the study of doping limits (r2SCAN+rVV10, against HSE06's band edges) predicts that α-arsenic selenide has a n-type doping limit below the conduction-band bottom of 0.227 eV and a p-type doping limit above the valence-band top of -0.08 eV.

the study of doping limits (r2SCAN+rVV10, against HSE06's band edges) predicts that PbDy2Te4 (space group P2/m) has a n-type doping limit below the conduction-band bottom of 0.52 eV and a p-type doping limit above the valence-band top of 0.50 eV.

the study of doping limits (r2SCAN+rVV10, against HSE06's band edges) gives TeO$_{2}$F$_{2}$ (space group P2$_{1}$/c, No. 14) a n-type doping limit below the conduction-band bottom of 0.11 eV.